Calculated properties

formula & symmetry & functional & volume of the conventional unit cell (hexagonal axes) [Å³] & number of formula units Z \\
\hline
BaLaNO & R3m & r2SCAN & 239.4 & 3 \\